1. Ag1 Er1 Si1 (space group P-62m): PBEsol total magnetic moment per atom 0.88 μB/atom
2. Ni1 Te5 Zn3 (space group Pm): r2SCAN+rVV10 total magnetic moment per atom 0.00 μB/atom
3. Ga1 Ni2 O4 (space group Imma): HSE06 total magnetic moment per atom 0.43 μB/atom
4. Co1 Ir2 W1 (space group Amm2): r2SCAN total magnetic moment per atom 0.31 μB/atom
5. monoclinic InNbO4: r2SCANh total magnetic moment per atom 0.00 μB/atom
6. MnPt2Se6 (space group P-31m): r2SCAN total magnetic moment per atom 0.00 μB/atom
7. Rb2OsF8 (space group Imm2): r2SCAN total magnetic moment per atom 0.00 μB/atom
8. Bi2Te3-type In2Te3: r2SCAN+rVV10 total magnetic moment per atom 0.00 μB/atom
9. Ba2 F8 Pu1 Tl1 (space group I-4m2): r2SCAN+U total magnetic moment per atom 0.42 μB/atom
10. Al3 B2 O16 Si2 V3 (space group P1): HSE06 total magnetic moment per atom 0.08 μB/atom
11. Ge4 Yb5 (space group Pnma): r2SCAN total magnetic moment per atom 0.22 μB/atom
12. Cr1 O11 Si4 (space group P1): r2SCAN+U+rVV10 total magnetic moment per atom 0.00 μB/atom
13. AgRe2O2F6 (space group C2/m): r2SCAN total magnetic moment per atom 0.00 μB/atom
14. Ce2 Mn1 O2 S2 (space group C2/m): r2SCAN total magnetic moment per atom 0.00 μB/atom
15. Mn1 Ru4 Ta3 (space group Pmmm): r2SCAN total magnetic moment per atom 0.02 μB/atom
16. Al5 Mn3 (space group Cmmm), -1.5% biaxial strain in the (001) plane: r2SCAN total magnetic moment per atom 0.00 μB/atom